Computed values

cubic Mg3NBi in Pm-3m, No. 221
functional: AM05
theoretical bandgap energy: 0.64 eV

tetragonal Ga7P5As2 in I-4m2, No. 119, cell parameters taken from In7P5As2
functional: DFT (PBEsol)
theoretical bandgap energy: 0.00 eV

orthorhombic KNbSe3 in Amm2, No. 38
functional: LDA (VWN)
theoretical bandgap energy: 0.00 eV

orthorhombic Si3CSn2 in Imm2, No. 44
functional: SCAN
theoretical bandgap energy: 0.00 eV

monoclinic K2MgFeCl6 in C2/m, No. 12
functional: r²SCAN+U
theoretical bandgap energy: 3.23 eV

monoclinic Ba2Ru2As2N in C2/m, No. 12
functional: r2SCAN meta-GGA
theoretical bandgap energy: 0.00 eV

Li4OBr2 in I4/mmm, (100) surface, 5.8 Å film
functional: HSE06 hybrid DFT
theoretical bandgap energy: 4.80 eV

monoclinic CsCaMnCl5 in C2/c, No. 15
functional: r²SCAN+U+rVV10
theoretical bandgap energy: 4.87 eV

triclinic Na5Bi(P2O7)2 in P-1, No. 2
functional: HSE06 hybrid DFT
theoretical bandgap energy: 6.04 eV

triclinic ordered Hg0.5Zn0.5Se0.125S0.125Te0.75 in P1, No. 1, +2.4% isotropic strain within the (001) plane
functional: HSE06 hybrid DFT
theoretical bandgap energy: 0.51 eV

Rb3CePr2S6 in C2/m
functional: HSE06 hybrid DFT
remark: 4f levels left out
theoretical bandgap energy: 2.89 eV

tetragonal NdCuSn3 in I4mm, No. 107
functional: PBEsol+SOC
remark: not the ground state
theoretical bandgap energy: 0.00 eV